Computed values

Q: What does r²SCAN give for orthorhombic LiBaSb (Pnma)?
A: The net magnetic moment μ is 0.00 μB/atom.